DFT results

## BaPdSn₃ in I4mm
r²SCAN results
unit-cell volume (10 atoms): 273.5 Å³
volume per atom: 27.35 Å³

## Co₃Ni₂ in R-3m
EAM (force field) results
unit-cell volume (hexagonal axes): 165.9 Å³
number of formula units Z: 3